According to DFT-r2SCAN, LaCoZn2Ga [P4/mmm] has a principal component of the electric field gradient at the gallium site of -13.9 ×10²¹ V/m², an asymmetry parameter η of the Ga EFG tensor of 0.00, a Ga quadrupolar coupling magnitude of 57.4 MHz and a highest Ga NQR frequency of 28.7 MHz.
At the DFT-r2SCAN level, Lu3Mg2CrS8 [R-3m] shows a principal component of the electric field gradient at the lutetium site of 5.48 ×10²¹ V/m², an asymmetry parameter η of the Lu EFG tensor of 0.32, a Lu quadrupolar coupling magnitude of 462 MHz, a highest Lu NQR frequency of 98.0 MHz, a principal component of the electric field gradient at the magnesium site of 0.092 ×10²¹ V/m² and an asymmetry parameter η of the Mg EFG tensor of 0.00.
According to r2SCAN+rVV10, C11H18BNO5 [P21] has a principal component of the electric field gradient at the boron site of 3.04 ×10²¹ V/m², an asymmetry parameter η of the B EFG tensor of 0.43, a B quadrupolar coupling magnitude of 2.98 MHz, a highest B NQR frequency of 1.54 MHz, a principal component of the electric field gradient at the nitrogen site of 2.55 ×10²¹ V/m² and an asymmetry parameter η of the N EFG tensor of 0.92.
According to r2SCAN+rVV10, Ba2CeZnSe5 [Cmc21] has a principal component of the electric field gradient at the zinc site of 5.00 ×10²¹ V/m², an asymmetry parameter η of the Zn EFG tensor of 0.67, a Zn quadrupolar coupling magnitude of 14.7 MHz and a highest Zn NQR frequency of 4.12 MHz.